Q: What does r²SCAN give for orthorhombic YMg14Ni (space group Amm2)?
A: The Y 4d PDOS at EF (states/eV/Y atom) is 1.54 and the Ni 3d PDOS at EF (states/eV/Ni atom) is 0.45.

Q: What does LAK give for CuY3N2S2 (space group P-4m2)?
A: The ΔHf is -1.5 eV/atom.

Task: estimate the r2SCAN+U result for tetragonal MoSb4O12 (space group I4/mmm) (remark: without LO-TO splitting).
Answer: highest-frequency Γ mode without LO–TO splitting 833 1/cm

Q: What does r2SCAN with spin–orbit coupling give for monoclinic YCuMgTe3 (space group P2_1/m)?
A: The hole-band spin splitting is 0.00 meV, the valence-band spin-splitting coefficient α is 0.00 eV Å, the SOC-induced conduction-band spin splitting is 0.00 meV and the spin-splitting coefficient αCB is 0.00 eV Å.

Q: What does evGW0 from r2SCAN give for MgCN2 (space group R-3m)?
A: The evGW0 direct band gap is 7.40 eV.

Task: estimate the r2SCAN+rVV10 with HSE06 band edges result for F on O's site in SnB2O3F2 (space group P31m) (remark: further charges may be stable).
Answer: free-to-bound emission linewidth at 300 K (hole capture in charge state 0) 0.70 eV

When Mg2SiO4 (Pnma) is measured, the band gap is 8.8 eV (forsterite, 298 K, approximate value).
Task: estimate the HISS result for forsterite (Mg2SiO4) (space group Pnma) (single point on the r2SCAN geometry).
Answer: computed energy gap 7.8 eV

Task: estimate the r²SCAN result for the (101) facet of tetragonal CeAu4Cd2 (space group I4/mmm) (a half-occupied layer of Ce termination above Cd).
Answer: surface energy per unit area 1.0 J m-2

Task: estimate the PET-MAD-S 1.6 (machine-learned potential) result for orthorhombic ordered Nb2WSi1.5Ge0.5 (space group Imma).
Answer: compression modulus 195 GPa

Q: What does r2SCAN+rVV10 give for orthorhombic Sr2YGeSe5 (space group Cmc2_1)?
A: The mean Bader basin volume V_Bader of Sr is 19.7 Å^3, the mean Bader basin volume V_Bader of Y is 15.5 Å^3, the mean Bader basin volume V_Bader of Ge is 16.8 Å^3 and the mean Bader basin volume V_Bader of Se is 34.6 Å^3.

Task: estimate the r2SCAN with spin–orbit coupling result for electrons in SmVO4 (space group I41/amd).
Answer: Seebeck coefficient S at T = 300 K and doping concentration 1e+18 cm⁻³ -510 μV/K, Seebeck coefficient S at T = 300 K and doping concentration 1e+19 cm⁻³ -314 μV/K, Seebeck coefficient S at T = 300 K and doping concentration 1e+20 cm⁻³ -136 μV/K and Seebeck coefficient S at T = 300 K and doping concentration 1e+21 cm⁻³ -36 μV/K

Q: What does MS-B86bl give for tetragonal TaNbO5 (space group P4/nmm)?
A: The computed energy gap is 2.9 eV.

Q: What does r²SCAN give for the (10-11) facet of paraelectric BaAl2O4 (a half-occupied layer of O termination above O and Al)?
A: The outward relaxation of surface O atoms relative to the slab center is -0.11 Å.

Q: What does r²SCAN give for tetragonal FeRu4Ga3 (space group I4/mmm)?
A: The DOS(EF) is 0.70 per eV per atom.

Task: estimate the r²SCAN result for the (0001) facet of rhombohedral Ba3Ho4O9 (space group R32) (Ho termination above 3 O, from the bulk band edges) (remark: 4f levels left out).
Answer: surface electron affinity (EA) -1.6 eV

Q: What does r²SCAN give for orthorhombic MgGaAl6 (space group Amm2)?
A: The CIE L* is 95, the color coordinate a* is -1, the CIE 1976 b* coordinate is -1 and the metric chroma C*ab is 1.

Q: What does HSE06 with spin–orbit coupling give for holes in cubic Rb2TiF6 (remark: The holes are so heavy that they may hop rather than move in bands, which the calculation assumes)?
A: The Seebeck coefficient S at T = 900 K and doping concentration 1e+18 cm⁻³ is 917 μV/K, the Seebeck coefficient S at T = 900 K and doping concentration 1e+19 cm⁻³ is 718 μV/K, the Seebeck coefficient S at T = 900 K and doping concentration 1e+20 cm⁻³ is 520 μV/K and the Seebeck coefficient S at T = 900 K and doping concentration 1e+21 cm⁻³ is 320 μV/K.

Task: estimate the r²SCAN result for Ca8Rh3Pt2 (space group Cmmm).
Answer: DOS(EF) 0.60 per eV per atom

Task: estimate the r2SCAN+rVV10 result for Mg2Al2Te2Se3 (space group P-3m1) (at 600 K).
Answer: κL along a 2.2 W m⁻¹ K⁻¹ and b-axis lattice thermal conductivity 2.2 W m⁻¹ K⁻¹

Q: What does r²SCAN give for tetragonal LaAu5In (space group P4/nmm)?
A: The volume-specific absorption cross-section σ_abs/V of a small sphere in H₂O (400–700 nm) is 18 μm²/μm³ and the volume-specific absorption cross-section σ_abs/V of a small sphere in H₂O (700–1350 nm) is 5.2 μm²/μm³.

Task: estimate the HSE06 with spin–orbit coupling result for W3MoTe6Se2 (space group P3m1).
Answer: intrinsic electron or hole concentration at 300 K 4.6e+16 cm⁻³, intrinsic electron or hole concentration at 600 K 2.1e+18 cm⁻³ and intrinsic electron or hole concentration at 900 K 9.5e+18 cm⁻³

Q: What does r²SCAN give for hexagonal HfZr5S6 (space group P-62m)?
A: The elastic constant C33 is 228.2 GPa, the elastic constant C44 is 77.39 GPa, the VRH Poisson's ratio is 0.302, the aggregate compressional wave velocity VP is 5.870 km s⁻¹, the transverse acoustic velocity vT in polycrystalline form is 3.126 km s⁻¹ and the θD^el is 384.7 K.

Q: What does r²SCAN give for NaMgPb (space group P4/nmm)?
A: The net magnetization is 0.0 μB/atom.

Q: What does r2SCAN+D3 give for a-Si8As39Se35S18 (remark: a learned potential made the glass)?
A: The formation energy is -0.143 eV/atom.

Q: What does r²SCAN give for monoclinic Fe2TaAl (space group Cm)?
A: The G is 97 GPa and the E is 244 GPa.

Q: What does r2SCAN+rVV10 give for a film of Bi(0001) [R-3m] on PtSe2(0001) [P-3m1]?
A: The ideal work of separation (W_sep) is 0.36 J m-2, the minimum atom–atom distance between film and substrate is 3.21 Å and the Φ(Bi) − Φ(PtSe2) is -0.89 eV.

Q: What does PET-OMat-S (machine-learned potential) give for orthorhombic Ru3Ir2PdNi6 (space group Pmm2)?
A: The shear modulus (VRH average) is 99.94 GPa, the VRH Young's modulus is 261.8 GPa, the VRH Poisson's ratio is 0.310, the aggregate compressional wave velocity VP is 5.376 km s⁻¹, the transverse acoustic velocity vT in polycrystalline form is 2.822 km s⁻¹ and the θD^el is 403.4 K.

Q: What does r2SCAN+rVV10 give for Cs3NaU2Te6 (space group C2/m)?
A: The net magnetization is 0.3 μB/atom.

Task: estimate the r²SCAN result for cubic CdPd3O4 (space group Pm-3n).
Answer: compression modulus 193 GPa

Task: estimate the r²SCAN result for orthorhombic La7GeN5 (space group Cmcm).
Answer: net magnetization 0.0 μB/atom

Q: What does r²SCAN give for cubic BaSrZrSnO6 (space group F-43m)?
A: The ΔHf is -3.0 eV/atom.

Q: What does PBEsol give for HoVB4 (space group Pbam)?
A: The λep is 0.14, the Σλ_ν/λ for the three lowest phonon branches (ν = 1–3) is 4 %, the Tc (superconducting, no 4f moments) is 0.00 K, the anisotropic superconducting Tc neglecting 4f magnetic moments is 0.00 K, the electronic heat capacity coefficient renormalised by electron-phonon coupling is 2.6 mJ/(K² mol of formula units) and the spin-summed density of states at the Fermi energy is 0.16 per eV per atom.